Within MS-B86bl, the AuAg4(001) surface (I4/mmm, tetragonal) (d_slab = 10.3 Å) (remark: doubtful: it includes the strain energy of another functional's geometry) is found to have a surface energy σ of 0.89 J/m2.

Within r²SCAN, Ir2In5 (C2/c, monoclinic) is found to have an elastic stiffness C44 of 53.0 GPa, an elastic stiffness C55 of 57.1 GPa, an elastic stiffness C66 of 29.4 GPa, an elastic stiffness C15 of 3.4 GPa, an elastic stiffness C25 of 4.6 GPa and an elastic stiffness C35 of 36.8 GPa.

YB2 (10-11) [P6/mmm] deposited on WS2 (0001) [P63/mmc] was studied in r2SCAN+rVV10, where its minimum atom–atom distance between film and substrate equals 2.82 angstrom and its interface dipole Δ equals -1.06 eV.

KHgBC3N3Cl (P21/c) was studied in r²SCAN, where its heat of formation equals -0.24 eV/atom.

Within DFT-LDA, a neutral Ru-on-Ni antisite defect (RuNi) (next to 11 Ni and 1 Ru) in RuNi8 (I4/mmm, tetragonal) (calculated in a cell of 27 atoms) is found to have a density of states within about 0.4 eV of the Fermi energy of 1.623 states/eV per atom, a near-EF spin polarization of -18.49 % and a largest atomic spin magnetic moment of 0.740 Bohr magnetons.

Within r²SCAN, La2NiZn (Amm2, orthorhombic) (+1.5% isotropic strain within the (001) plane) is found to have a wavenumber of the lowest-lying optical phonon at the Brillouin zone centre (negative if imaginary) of 43.54 1/cm.

Within r2SCAN+rVV10, C16H17NSi (P21/m, monoclinic) is found to have a formation energy relative to the convex hull of 168 meV per atom, a cohesive energy (E_coh) of 4.99 eV/atom and a ρ_calc of 1.29 g cm⁻³.

Within r2SCAN+rVV10 with HSE06 band edges, Se on Cd's site in Cd4ZnSe5 (R3m) (site 3a at 0 0 0.4) is found to have a zero-phonon line for electron capture in charge state +1 of 1.12 eV, a relaxation energy for electron capture in charge state +1 of 0.57 eV, a mean phonon energy Eph for capture of an electron by the +1 charge state of 19 meV, a classical barrier for nonradiative electron capture in the +1 charge state of 0.14 eV, an emission peak energy for radiative electron capture in charge state +1 of 0.56 eV and a photoluminescence linewidth at 300 K for recombination of a conduction-band electron with the defect in charge state +1 of 0.41 eV.

chalcopyrite ZnSiAs2 (I-42d) was studied in r²SCAN, where its vibrational Helmholtz energy A_vib at 50 K equals 40 meV per atom, its vibrational Helmholtz energy A_vib at 100 K equals 36 meV per atom, its vibrational Helmholtz energy A_vib at 200 K equals 20 meV per atom, its vibrational Helmholtz energy A_vib at 298 K equals -5 meV per atom, its vibrational Helmholtz energy A_vib at 600 K equals -126 meV per atom and its vibrational Helmholtz energy A_vib at 1000 K equals -344 meV per atom.

Sr3Ni2Cu2As4 (P-3m1, trigonal) was studied in r²SCAN, where its PDOS(EF) of strontium 4d orbitals per eV per atom of Sr equals 0.23, its PDOS(EF) of nickel 3d orbitals per eV per atom of Ni equals 0.70, its PDOS(EF) of copper 3d orbitals per eV per atom of Cu equals 0.11, its PDOS(EF) of arsenic 4s orbitals per eV per atom of As equals 0.016 and its PDOS(EF) of arsenic 4p orbitals per eV per atom of As equals 0.35.

GaAlPSb (P3m1, trigonal) was studied in DFT-LDA, where its G_Hill equals 36.26 GPa, its isotropic Young's modulus in the Voigt–Reuss–Hill (VRH) scheme equals 91.98 GPa, its elastic constant C11 equals 114.3 GPa, its elastic constant C12 equals 44.63 GPa, its elastic constant C13 equals 31.76 GPa and its elastic constant C33 equals 153.0 GPa.

Na2AgBr3 (I4/mmm, tetragonal) was studied in r²SCAN, where its volume equals 25.4 Å^3/atom.

Within HSE, BaSrAlTaO6 (F-43m, cubic) is found to have a magnetic moment of 0.00 μB per atom.

Within GGA-PBEsol, CdMgSSe (Cm) is found to have a wavenumber of the lowest-lying optical phonon at the Brillouin zone centre (negative if imaginary) of 36.80 1/cm, a direction-averaged optical dielectric constant of 5.511 and a n_avg (long-wavelength limit, mean over directions) of 2.348.

Fm-3m ZrO2(110) on P-1 In4Sn3O12(001), fit 2 was studied in r2SCAN+rVV10, where its work of separation equals 1.87 J/m2, its minimum atom–atom distance between film and substrate equals 2.04 angstrom and its interface dipole Δ equals -0.726 eV.

TeS2 (R-3m) was studied in r2SCAN+rVV10, where its formation energy relative to the convex hull equals 89 meV per atom, its cohesive energy (E_coh) equals 2.80 eV/atom, its ρ_calc equals 4.25 g cm⁻³ and its formation energy with SOC equals 0.104 eV/atom.

Within vdW-DF3-opt2, a Bi-on-Te substitution (BiTe) in Pb4S2SeTe (Pmm2, orthorhombic) (1 in every 4 substituted) (remark: doubtful: it includes the strain energy of another functional's geometry) is found to have an energy of substitution of 1.38 eV.

KYP2O7 (potassium yttrium pyrophosphate) (P21/c, monoclinic) was studied in r²SCAN, where its electric field gradient Vzz at K equals -1.41 ×10²¹ V/m², its (Vxx − Vyy)/Vzz at the K site equals 0.80, its K quadrupolar coupling magnitude equals 2.05 MHz, its highest pure quadrupole resonance frequency of potassium equals 1.13 MHz, its electric field gradient Vzz at Y equals 4.55 ×10²¹ V/m² and its (Vxx − Vyy)/Vzz at the Y site equals 0.80.

Within r²SCAN, Fe3Pd3Pt2 (Cmmm, orthorhombic) is found to have an elastic stiffness C44 of 92.7 GPa, an elastic stiffness C55 of 108 GPa and an elastic stiffness C66 of 98.4 GPa.

Mg2OS (Pmmn, orthorhombic) was studied in r²SCAN, where its max. polar LO freq. equals 661 1/cm.

Within r²SCAN, Ca3Au3Zn8 (Immm, orthorhombic) is found to have a width of the photon-energy range with hyperbolic dispersion of 0.00 eV and a ⟨ε2^inter⟩ (800–2500 nm) of 47.

Within r²SCAN, La3Pd5Si (Imma, orthorhombic) is found to have a modulus of elasticity in shear of 26.0 GPa, a Young modulus of 71.3 GPa, a Poisson's ratio ν of 0.37, a ρ_calc of 8.56 g cm⁻³, an incompressibility K of 91.1 GPa and a universal elastic anisotropy (AU) of 0.10.

SrAlSb2 (C2/c, monoclinic) was studied in r2SCAN+rVV10, where its E(VB) − E(VB−1) equals 0.00 eV.

the Sr2IrN2(001) surface (I4/mmm, tetragonal) (d_slab = 18.6 Å) was studied in HSE, where its theoretical VBM–CBM gap equals 0.00 eV.

Within r²SCAN, AgBI4 (I-4) is found to have a heat of formation of -0.16 eV/atom.

NbVMo3 (Cmcm, orthorhombic) was studied in r²SCAN, where its electric field gradient Vzz at Nb equals -1.57 ×10²¹ V/m², its (Vxx − Vyy)/Vzz at the Nb site equals 0.68, its Nb quadrupolar coupling magnitude equals 12.1 MHz, its highest pure quadrupole resonance frequency of niobium equals 1.94 MHz, its electric field gradient Vzz at V equals -0.78 ×10²¹ V/m² and its (Vxx − Vyy)/Vzz at the V site equals 0.14.

Ba2ZnTeSe5 (Cmc21, orthorhombic) was studied in r2SCAN+rVV10, where its shortest Zn–Se distance equals 2.39 angstrom, its shortest Te–Se distance equals 2.64 angstrom and its shortest Ba–Se distance equals 3.16 angstrom.

Hf3SnO8 (P1) was studied in derived from HSE06, and from the study of self-trapping (r2SCAN, with the carrier's self-interaction removed), with any spin-orbit correction, where its theoretical Eg (incl. any SOC shift) − small electron polaron level depth equals 3.44 eV.

Within r²SCAN, Tc2GaAlSi2 (P4mm, tetragonal) is found to have a heat of formation of -0.60 eV/atom.

Within r2SCAN+U, InNpBr4 (C2/c, monoclinic) is found to have a Np-projected spin moment magnitude from a calculation with spin-orbit coupling of 3.63 Bohr magnetons.

A Nd-on-Ga substitution (NdGa) in GaAl3O6 (P-1, triclinic) was studied in r2SCAN with HSE06 band edges (remark: 4f levels left out), where its ε(+1/0) − Ev equals 1.05 eV and its donor ionization energy (+1/0) equals 4.71 eV.

MnNbSe4 (C2/m, monoclinic) was studied in r2SCAN+rVV10, where its modulus of elasticity in shear equals 21.2 GPa, its Young modulus equals 53.0 GPa, its Poisson's ratio ν equals 0.25, its ρ_calc equals 5.77 g cm⁻³, its incompressibility K equals 32.1 GPa and its universal elastic anisotropy (AU) equals 1.5.